First-principles data

Calculations on cubic SrO(100) deposited on monoclinic LuNbO4(010) with r2SCAN+rVV10 with HSE06 band edges yield a ΔE_v (SrO relative to LuNbO4) of 1.15 eV and a ΔE_c (SrO relative to LuNbO4) of 0.720 eV.
With r2SCAN+U, we obtain for CrSnF4 [C2/c] a T_C of 11 K, a mean-field ordering temperature of 20 K, a Curie–Weiss temperature of 20 K, a magnon energy bandwidth of 4.8 meV, a stiffness constant D in the magnon dispersion E = Dq² of 5.5 meV Å² and an exchange stiffness parameter of 0.10 pJ/m.